First-principles data

r²SCAN run on MgZr2Al in P4/mmm finished: hyperbolic spectral bandwidth Δ(ħω) = 0.00 eV, mean interband ε″ (800–2500 nm) = 29